Simulation summary

hybrid DFT (HSE06) predicts that SrPb4Se2S3 (#71) has a unit-cell volume of 559.0 Å³ and a number of atoms in the cell of 20.

hybrid DFT (HSE06) predicts that LaPtNi2Pd2 (#65) has a unit-cell volume (Z = 2) of 201.4 Å³.

MS-PBEl predicts that V2WO8 (#8) has a unit-cell volume of 303.2 Å³ and a number of formula units Z of 2.

HISS gives Mn2SeTe (#156) (remark: not the ground state) a unit-cell volume (4 atoms) of 118.6 Å³.

DFT (r2SCAN) gives YAgPb2S4 (#10) a unit-cell volume (8 atoms) of 191.6 Å³.

DFT (PBEsol) gives Sc2LuAlO6 (#187) a unit-cell volume of 118.4 Å³ and a number of atoms in the cell of 10.

r2SCAN+rVV10 predicts that Cs2HfSe2S (#63) has a unit-cell volume (Z = 4) of 853.9 Å³.

DFT (r2SCAN) gives CaCuSi2 (#11) a unit-cell volume of 140.6 Å³, a number of formula units Z of 2 and a volume per atom of 17.58 Å³.